First-principles data

Task: estimate the r2SCAN+rVV10 result for the (010) surface of BaGa (Cmcm).
Answer: surface energy per unit area 0.39 J/m²

Q: What does r²SCAN give for Ac₂H₂SeS (No. 164)?
A: The electron density-of-states effective mass is 0.39 m₀, the effective density of states at the conduction band edge at 300 K is 6.1e+18 cm^-3, the gap to the next-higher conduction band is 0.73 eV, the hole effective mass mp* is 1.6 m₀, the hole density-of-states effective mass is 2.7 m₀ and the effective DOS Nv (T = 300 K) is 1.1e+20 cm^-3.

Q: What does r²SCAN give for Ca₅Pt₂Sn (No. 140)?
A: The unscreened free-electron (Drude) plasma energy is 2.30 eV, the minimum unscreened ħω_p over polarizations is 1.98 eV, the ħω of the lowest plasmon is 10.89 eV, the plasmonic FOM (−Re ε/Im ε) at 633 nm is 0.09, the solar absorptance at zero transmittance is 50 % and the visible light transmittance of a 10 nm film is 34 %.

Q: What does r²SCAN give for MgRhAuIn (No. 99)?
A: The principal EFG component Vzz at the Mg site is 0.36 ×10²¹ V/m², the (Vxx − Vyy)/Vzz at the Mg site is 0.00, the magnitude of the Mg quadrupole coupling constant is 1.72 MHz, the max. NQR freq. (Mg) is 0.517 MHz, the principal EFG component Vzz at the Rh site is 1.55 ×10²¹ V/m² and the (Vxx − Vyy)/Vzz at the Rh site is 0.00.